Mg$_2$IrPd (P4/mmm) | r²SCAN | shear modulus 64.1 GPa | Young's modulus 165 GPa | Poisson ratio 0.29 | density 9.51 g/cm³ | hydrostatic bulk modulus 128 GPa | universal anisotropy index 0.41
BaCaLa2In4 (R-3m) | r²SCAN | shear modulus 18.1 GPa | Young's modulus 46.9 GPa | Poisson ratio 0.30 | density 5.87 g/cm³ | hydrostatic bulk modulus 38.4 GPa | universal anisotropy index 2.7